DFT results

PBE+U predicts that Li2SrCrO4 (space group P3121) (remark: another spin order may be lower) has a magnetic moment per formula unit of 2.0 μB. r²SCANh gives Ca16La7ZnSb8O48 (space group P1) (remark: the magnetic order is undecided) a total spin moment per formula unit of 1.00 μB.